DFT results

At the r²SCAN level, the (10-12) surface of Ca2La3Ge3 in P63/mcm shows an E$_{surf}$ of 0.82 J/m².

According to r²SCAN+rVV10 with HSE06 band edges, cubic GeTe (110) deposited on tetragonal BaTe$_{2}$ (101) has a valence band offset of the film with respect to the substrate of 0.248 eV and a conduction band offset of the film with respect to the substrate of -0.551 eV.

According to r²SCAN, MoRe$_{3}$B$_{4}$ in #164 has an elastic shear modulus of 216 GPa and a Young's modulus (Y) of 535 GPa.

According to r²SCAN with spin–orbit coupling, electrons in the conduction band of Ag$_{6}$TaVS$_{8}$ in #115 (remark: The undoped crystal's own electrons and holes change the coefficient by 10 μV/K or more up to 10¹⁸ per cm³ at 600 K and up to 10¹⁹ at 900 K, and the second set's often at heavier doping and lower temperature too. Those values, of which some even have their sign reversed, hang on the gap, and on giving electrons and holes the same relaxation time. r2SCAN usually makes a gap too narrow. HSE06 gives these bands a gap of 1.84 eV; The electrons are so heavy that they may hop rather than move in bands, which the calculation assumes) has a S at carrier concentration 1e+18 cm⁻³ and T = 300 K of -719 μV/K, a S at carrier concentration 1e+19 cm⁻³ and T = 300 K of -520 μV/K, a S at carrier concentration 1e+20 cm⁻³ and T = 300 K of -321 μV/K and a S at carrier concentration 1e+21 cm⁻³ and T = 300 K of -116 μV/K.

According to HSE, ZnSb$_{2}$ in #92 has a V/N of 31.5 Å³/atom.

At the r²SCAN level, Cu$_{9}$O$_{2}$(PO$_{4}$)$_{4}$(OH)$_{2}$ in #2 shows an electron mass 12° off the ab-plane normal of 12 mₑ, an electron mass 16° off the [1$\bar{1}$0] direction of 17 mₑ and an electron mass 7° off the [110] direction of 19 mₑ.

According to r²SCAN, the (0 1 0) face of Au$_{2}$Ag$_{7}$Ga$_{2}$ in #12 (4.0 Å film) (remark: doubtful) has a density of states N(E) averaged over approximately E$_{F}$ ± 0.2 eV of 0.363 states/eV per atom.

According to r²SCAN+rVV10 with HSE06 band edges, Fm-3m SrF2(111) on C2/c SrAl4O7(100) has a valence band offset of the film with respect to the substrate of -2.97 eV and a conduction band offset of the film with respect to the substrate of 0.508 eV.

According to r²SCAN, Sc(BF4)3 in P63/m has a ratio of bulk modulus to shear modulus of 1.65, a longitudinal speed of sound of 4.49 km s⁻¹, a shear wave velocity of 2.60 km s⁻¹, an average sound velocity of 2.88 km s⁻¹, a Debye temperature of 385 K and a lower limit of lattice thermal conductivity of 1.1 W/m-K.

According to r²SCAN, ZrRh$_{31}$ in #221 (no spin) has a ρ of 12.24 g/cm³, a cohesive energy (E$_{coh}$) of 5.49 eV atom⁻¹ and a density of states at the Fermi level of 1.242 per eV per atom.

At the GGA-PBEsol level, Fe$_{2}$Co$_{9}$Pd in #156 (-1% uniaxial strain along [0001]) shows a lattice parameter along the a axis of 2.504 angstrom, a unit-cell parameter c of 24.01 angstrom, a ρ of 9.530 g/cm³, an average nearest-neighbor distance of 2.431 angstrom, a shortest bond length from Pd to its first coordination sphere of 2.504 angstrom and a d$_{max}$ from Pd to its first coordination shell of 2.639 angstrom.

At the r²SCAN level, LuBi3O6 in R-3 shows a stiffness matrix element C$_{15}$ of -4.8 GPa.

According to r²SCAN+rVV10 with HSE06 band edges, cubic MnO (100) deposited on cubic InP (110) has a valence band offset of the film with respect to the substrate of 0.13 eV and a conduction band offset of the film with respect to the substrate of 1.76 eV.

According to HSE, CuHfNSe in #166 has a total magnetic moment per atom of 0.00 μB/atom.

According to perturbation theory (r²SCAN), HgAs2 in Pna21 (temperature: 900, bands: hse06, carriers: electrons, doping: 19) has a high-frequency dielectric constant used as input to AMSET of 15.0.

At the r²SCAN level, SrLa$_{2}$Ta$_{2}$N$_{6}$ in #139 (at 600 K) shows a κ$_{L}$ of 2.8 W/m-K, a monoisotopic lattice thermal conductivity of 2.8 W/m-K, a κ$_{L}$ at 100 nm grain size of 2.5 W/m-K, a lattice thermal diffusivity α$_{L}$ of 1.1 mm²/s, an isochoric heat capacity Cv of 2.52 MJ/(m³ K) and a C$_{v}$-weighted anharmonic phonon linewidth as % of frequency of 6.1.